r2SCAN run on Ca2AlVO6 (P21/c) finished: energy above the hull (EAH) = 46 meV per atom, cohesive energy of the solid = 6.07 eV/atom, calculated density = 4.11 g cm⁻³
r2SCAN+rVV10 run on SeF (P1) finished: energy above the hull (EAH) = 60 meV per atom, cohesive energy of the solid = 2.88 eV/atom, calculated density = 3.74 g cm⁻³
r2SCAN run on Sb2(SO4)3 (antimony(III) sulfate) (P21/c) finished: energy above the hull (EAH) = 0.0 meV per atom, cohesive energy of the solid = 4.21 eV/atom, calculated density = 3.88 g cm⁻³, SOC-corrected formation energy = -1.378 eV/atom; vs experiment: formation enthalpy = -575.3 kcal/mol (298 K)
r2SCAN+U run on Sr2CoP2O8 (P21/c) finished: energy above the hull (EAH) = 0.0 meV per atom, calculated density = 4.00 g cm⁻³
r2SCAN+rVV10 run on In2HoCsBr6 (R3) (remark: 4f levels left out) finished: energy above the hull (EAH) = 71 meV per atom, calculated density = 4.43 g cm⁻³
r2SCAN+U run on UCuBa2O6 (I4/m) finished: energy above the hull (EAH) = 16 meV per atom, calculated density = 7.50 g cm⁻³, SOC-corrected formation energy = -2.947 eV/atom
r2SCAN+rVV10 run on C17H19NO2S (Cc) finished: energy above the hull (EAH) = 142 meV per atom, cohesive energy of the solid = 4.89 eV/atom, calculated density = 1.36 g cm⁻³
r2SCAN+rVV10 run on CuCsTe3 (C2/c) finished: energy above the hull (EAH) = 60 meV per atom, cohesive energy of the solid = 2.93 eV/atom, calculated density = 5.50 g cm⁻³, SOC-corrected formation energy = -0.448 eV/atom
r2SCAN run on Ba2MgB2O6 (R-3m) finished: energy above the hull (EAH) = 0.0 meV per atom, cohesive energy of the solid = 6.22 eV/atom, calculated density = 5.05 g cm⁻³
r2SCAN run on NbMgLaBaO6 (F-43m) finished: energy above the hull (EAH) = 61 meV per atom, cohesive energy of the solid = 6.37 eV/atom, calculated density = 6.24 g cm⁻³
r2SCAN run on Sn2UNa3S6 (C2/m) finished: energy above the hull (EAH) = 26 meV per atom, cohesive energy of the solid = 3.96 eV/atom, calculated density = 4.31 g cm⁻³, SOC-corrected formation energy = -1.217 eV/atom
r2SCAN run on K2OsO6H6 (P-1) finished: energy above the hull (EAH) = 30 meV per atom, cohesive energy of the solid = 3.97 eV/atom, calculated density = 4.10 g cm⁻³, SOC-corrected formation energy = -1.246 eV/atom